DFT results

Task: estimate the PBE result for PdNi [R-3m, rhombohedral].
Answer: total spin moment 1.00 μB per formula unit

Q: What does r²SCAN give for YZr5Pb2Se [Amm2, orthorhombic]?
A: The total spin moment is 0.00 μB per formula unit.

Task: estimate the r²SCAN+rVV10 result for BaSbO2Cl [P4/nmm, tetragonal].
Answer: total spin moment 0.00 μB per formula unit

Task: estimate the r²SCAN+rVV10 result for CoCd4In7Sn4As16 [I-4].
Answer: total spin moment 2.02 μB per formula unit